formula  space group  expt.  functional  result
orthorhombic TiPd2  Immm  -  r2SCAN  hull distance 0.0 meV/atom; cohesive energy 4.94 eV per atom; density of states at the Fermi level 0.46 per eV per atom; bare linear specific-heat coefficient γb 3.24 mJ/(mol K²); density ρ 9.51 g/cc
orthorhombic Ti6Rh5Cu  Immm  -  r2SCAN  hull distance 40 meV/atom; cohesive energy 5.61 eV per atom; density of states at the Fermi level 0.96 per eV per atom; bare linear specific-heat coefficient γb 27.1 mJ/(mol K²); density ρ 8.18 g/cc
tetragonal Y2RuSi2  P4/mbm  -  r2SCAN  hull distance 110 meV/atom; cohesive energy 5.59 eV per atom; density of states at the Fermi level 0.45 per eV per atom; bare linear specific-heat coefficient γb 5.25 mJ/(mol K²); density ρ 5.82 g/cc
TiAu2Zn  Fm-3m  -  r2SCAN  hull distance 18 meV/atom; cohesive energy 3.63 eV per atom; density of states at the Fermi level 0.51 per eV per atom; bare linear specific-heat coefficient γb 4.80 mJ/(mol K²); density ρ 12.99 g/cc; ΔEf with SOC -0.404 eV per atom
TaZn3  Pm-3m  -  r2SCAN  hull distance 14 meV/atom; cohesive energy 3.20 eV per atom; density of states at the Fermi level 0.29 per eV per atom; bare linear specific-heat coefficient γb 2.72 mJ/(mol K²); density ρ 10.66 g/cc; ΔEf with SOC -0.103 eV per atom
cubic MgPdPtCu  F-43m  -  r2SCAN  hull distance 17 meV/atom; cohesive energy 4.36 eV per atom; density of states at the Fermi level 0.19 per eV per atom; bare linear specific-heat coefficient γb 1.76 mJ/(mol K²); density ρ 11.35 g/cc; ΔEf with SOC -0.497 eV per atom
cubic AgGa3  Pm-3m  -  r2SCAN  hull distance 147 meV/atom; cohesive energy 2.70 eV per atom; density of states at the Fermi level 0.41 per eV per atom; bare linear specific-heat coefficient γb 3.84 mJ/(mol K²); density ρ 7.45 g/cc
Eu2Zn2As3  C2/m  -  r2SCAN  hull distance 4 meV/atom; cohesive energy 3.25 eV per atom; density of states at the Fermi level 0.15 per eV per atom; bare linear specific-heat coefficient γb 2.52 mJ/(mol K²); density ρ 6.87 g/cc
tetragonal NbFeRuZn  I-4m2  -  r2SCAN  hull distance 122 meV/atom; cohesive energy 4.83 eV per atom; density of states at the Fermi level 0.66 per eV per atom; bare linear specific-heat coefficient γb 6.24 mJ/(mol K²); density ρ 9.22 g/cc
orthorhombic CeRhZn  Pnma  -  r2SCAN  hull distance 0.0 meV/atom; cohesive energy 4.33 eV per atom; density of states at the Fermi level 0.91 per eV per atom; bare linear specific-heat coefficient γb 6.45 mJ/(mol K²); density ρ 8.79 g/cc
monoclinic CrNi4Ru  C2/m  -  r2SCAN  hull distance 57 meV/atom; cohesive energy 4.68 eV per atom; density of states at the Fermi level 1.11 per eV per atom; bare linear specific-heat coefficient γb 15.72 mJ/(mol K²); density ρ 9.49 g/cc
tetragonal Sr2MnO3Cl  P4/nmm  -  r2SCAN  hull distance 8 meV/atom; cohesive energy 5.12 eV per atom; density of states at the Fermi level 0.14 per eV per atom; bare linear specific-heat coefficient γb 2.38 mJ/(mol K²); density ρ 4.74 g/cc
monoclinic Ni3Sb2Te2  C2/m  -  r2SCAN  hull distance 61 meV/atom; cohesive energy 3.58 eV per atom; density of states at the Fermi level 0.55 per eV per atom; bare linear specific-heat coefficient γb 9.10 mJ/(mol K²); density ρ 8.14 g/cc; ΔEf with SOC -0.202 eV per atom
Hf6CuSb2  P-62m  -  r2SCAN  hull distance 0.0 meV/atom; cohesive energy 5.70 eV per atom; density of states at the Fermi level 0.65 per eV per atom; bare linear specific-heat coefficient γb 13.77 mJ/(mol K²); density ρ 12.26 g/cc; ΔEf with SOC -0.463 eV per atom
cubic IrSn2  Fm-3m  -  r2SCAN  hull distance 0.0 meV/atom; cohesive energy 4.85 eV per atom; density of states at the Fermi level 0.40 per eV per atom; bare linear specific-heat coefficient γb 2.85 mJ/(mol K²); density ρ 11.06 g/cc; ΔEf with SOC -0.284 eV per atom
Zr2Cr3Mn  C2/m  -  r2SCAN  hull distance 76 meV/atom; cohesive energy 4.15 eV per atom; density of states at the Fermi level 0.68 per eV per atom; bare linear specific-heat coefficient γb 9.60 mJ/(mol K²); density ρ 6.55 g/cc
tetragonal SrCuAgSn2  I-4m2  -  r2SCAN  hull distance 41 meV/atom; cohesive energy 3.35 eV per atom; density of states at the Fermi level 0.32 per eV per atom; bare linear specific-heat coefficient γb 3.70 mJ/(mol K²); density ρ 6.82 g/cc; ΔEf with SOC -0.338 eV per atom
tetragonal Zr2GaSb3  P-4m2  -  r2SCAN  hull distance 0.0 meV/atom; cohesive energy 4.30 eV per atom; density of states at the Fermi level 0.32 per eV per atom; bare linear specific-heat coefficient γb 4.56 mJ/(mol K²); density ρ 7.57 g/cc; ΔEf with SOC -0.662 eV per atom
rhombohedral IrPd3Ga4  R3  -  r2SCAN  hull distance 4 meV/atom; cohesive energy 4.45 eV per atom; density of states at the Fermi level 0.39 per eV per atom; bare linear specific-heat coefficient γb 7.44 mJ/(mol K²); density ρ 11.21 g/cc; ΔEf with SOC -0.596 eV per atom
rhombohedral Sc4AgZnAl2  R-3m  -  r2SCAN  hull distance 7 meV/atom; cohesive energy 3.86 eV per atom; density of states at the Fermi level 0.66 per eV per atom; bare linear specific-heat coefficient γb 12.48 mJ/(mol K²); density ρ 4.34 g/cc
monoclinic Na4HgF7  Cm  -  r2SCAN  hull distance 98 meV/atom; cohesive energy 3.24 eV per atom; density of states at the Fermi level 0.55 per eV per atom; bare linear specific-heat coefficient γb 15.6 mJ/(mol K²); density ρ 4.32 g/cc; ΔEf with SOC -2.333 eV per atom
hexagonal In2Nb3Se4S2  P-6m2  -  r2SCAN+rVV10  hull distance 55 meV/atom; cohesive energy 4.81 eV per atom; density of states at the Fermi level 0.31 per eV per atom; bare linear specific-heat coefficient γb 8.0 mJ/(mol K²); density ρ 6.17 g/cc
rhombohedral CuInGaO4  R3m  -  r2SCAN  hull distance 79 meV/atom; cohesive energy 4.48 eV per atom; density of states at the Fermi level 0.10 per eV per atom; bare linear specific-heat coefficient γb 1.68 mJ/(mol K²); density ρ 6.42 g/cc
orthorhombic Pd7Cu2Ag3  Fmmm  -  r2SCAN  hull distance 42 meV/atom; cohesive energy 3.80 eV per atom; density of states at the Fermi level 0.51 per eV per atom; bare linear specific-heat coefficient γb 14.4 mJ/(mol K²); density ρ 11.07 g/cc
tetragonal YFe2Al2B  P4/mmm  -  r2SCAN  hull distance 79 meV/atom; cohesive energy 4.82 eV per atom; density of states at the Fermi level 0.49 per eV per atom; bare linear specific-heat coefficient γb 6.96 mJ/(mol K²); density ρ 5.01 g/cc
orthorhombic Rb2PtI5  Cmmm  -  r2SCAN+rVV10  hull distance 37 meV/atom; cohesive energy 2.82 eV per atom; density of states at the Fermi level 0.08 per eV per atom; bare linear specific-heat coefficient γb 1.52 mJ/(mol K²); density ρ 4.95 g/cc; ΔEf with SOC -0.921 eV per atom
cubic La3Pd6Ag2  Im-3m  -  r2SCAN  hull distance 32 meV/atom; cohesive energy 4.51 eV per atom; density of states at the Fermi level 0.20 per eV per atom; bare linear specific-heat coefficient γb 5.3 mJ/(mol K²); density ρ 9.00 g/cc
tetragonal Pt7InSi2  I4/mmm  -  r2SCAN  hull distance 0.0 meV/atom; cohesive energy 5.81 eV per atom; density of states at the Fermi level 0.28 per eV per atom; bare linear specific-heat coefficient γb 6.7 mJ/(mol K²); density ρ 16.21 g/cc; ΔEf with SOC -0.621 eV per atom
orthorhombic TiPdAs  Pnma  -  r2SCAN  hull distance 36 meV/atom; cohesive energy 4.67 eV per atom; density of states at the Fermi level 0.31 per eV per atom; bare linear specific-heat coefficient γb 2.19 mJ/(mol K²); density ρ 8.08 g/cc
hexagonal Mg3AgAu5  P6_3/mcm  -  r2SCAN  hull distance 25 meV/atom; cohesive energy 3.22 eV per atom; density of states at the Fermi level 0.31 per eV per atom; bare linear specific-heat coefficient γb 6.57 mJ/(mol K²); density ρ 12.29 g/cc; ΔEf with SOC -0.432 eV per atom
tetragonal Sc3Pd12Zn  P4/mmm  -  r2SCAN  hull distance 17 meV/atom; cohesive energy 4.65 eV per atom; density of states at the Fermi level 0.71 per eV per atom; bare linear specific-heat coefficient γb 26.9 mJ/(mol K²); density ρ 9.95 g/cc
pyrite-type osmium diselenide (OsSe2)  -  cohesive energy 4.42 eV per atom (heats of formation), formation enthalpy -120.1 kJ/mol (298.15 K)  r2SCAN  hull distance 0.0 meV/atom; cohesive energy 4.66 eV per atom; density of states at the Fermi level 0.017 per eV per atom; bare linear specific-heat coefficient γb 0.12 mJ/(mol K²); density ρ 10.84 g/cc; ΔEf with SOC -0.256 eV per atom